Within PET-MAD-S 1.6 (machine-learned potential), PbAgCuTe3 [No. 1] is found to have a unit cell volume (6 atoms) of 194.0 Å³. cesium dibromoiodide [No. 166] was studied in GGA-PBEsol, where its cell volume V (hexagonal axes, Z = 3) equals 460.9 Å³. Within HSE06, Cs2CdS2 [Ibam] is found to have a conventional cell volume of 710.0 Å³ and a number of formula units Z of 4. Within HSE06+D3, thortveitite-type manganese pyrophosphate (remark: D3 may have made this false) is found to have a cell volume V (Z = 2) of 248.2 Å³. RhIrBaB2 [No. 119] was studied in r²SCAN, where its unit cell volume equals 176.3 Å³ and its number of formula units Z equals 2. lithium fluoride was studied in HSE06+D3, where its volume of the conventional unit cell (Z = 4) equals 61.04 Å³. Within r²SCAN, cubic sodium selenoantimonate is found to have a volume of the unit cell of 421.4 Å³ and a number of formula units Z of 2. Within r²SCAN, La3AlGe [Fmmm] is found to have a unit cell volume (Z = 8) of 1146 Å³. Within LDA, MgZrO3 [R3c] is found to have a cell volume (hexagonal axes, 30 atoms) of 332.6 Å³. Within r²SCAN, BiLa2S [No. 166] is found to have a unit-cell volume (hexagonal axes) of 371.3 Å³, a number of formula units Z of 3 and a volume per atom of 30.94 Å³. Within r²SCAN, Bi2HgO4 [No. 12] is found to have a unit-cell volume (14 atoms) of 262.2 Å³. Within r²SCAN, InLiCs [No. 121] is found to have a unit cell volume of 889.2 Å³ and a number of atoms in the cell of 24.